Co6Cu3AlIn2 (C2/m) was studied in r²SCAN (remark: doubtful), where its unit cell volume equals 309.9 Å³ and its number of formula units Z equals 2.
Within r²SCAN, LaNiGe (P63/mmc) is found to have a unit cell volume (Z = 2) of 127.3 Å³ and a volume per atom of 21.21 Å³.
Within r²SCAN, tetragonal Hf8B3C5 (#139) is found to have a unit cell volume (32 atoms) of 414.7 Å³.
Within MACE-MPA-0 (machine-learned potential), orthorhombic AlNi2TaTiSi3 (#25) is found to have a unit cell volume (8 atoms) of 108.6 Å³ and a volume per atom of 13.57 Å³.
Within MACE-MPA-0 (machine-learned potential), orthorhombic ordered Hf0.5Ti0.5Si (#31) is found to have a unit cell volume of 127.4 Å³, a number of atoms in the cell of 8 and a volume per atom of 15.93 Å³.
Within HSE06, Ti2FePt9 (P4/mmm) (remark: not the ground state) is found to have a unit cell volume of 178.1 Å³, a number of formula units Z of 1 and a volume per atom of 14.84 Å³.
tetragonal AlNbN2 (#141) was studied in SG4, where its unit cell volume equals 152.6 Å³ and its number of atoms in the cell equals 16.
NaSrPO4 (Pnma) was studied in r²SCAN, where its unit cell volume (28 atoms) equals 371.6 Å³.
Within r²SCAN+rVV10, tetragonal Cd4MgTe5 (#82) is found to have a unit cell volume of 686.8 Å³, a number of formula units Z of 2 and a volume per atom of 34.34 Å³.
Within SevenNet-0 (machine-learned potential), rhombohedral Pb3CdS3Se (#160) is found to have a unit cell volume (hexagonal axes) of 807.9 Å³ and a number of atoms in the cell of 24.
Ga3AlAs3P (R3m) was studied in LDA, where its unit cell volume (hexagonal axes) equals 518.6 Å³ and its number of formula units Z equals 3.
Ag2ZnV2F14 (C2/m) was studied in PBE+U, where its unit cell volume equals 519.8 Å³ and its number of atoms in the cell equals 38.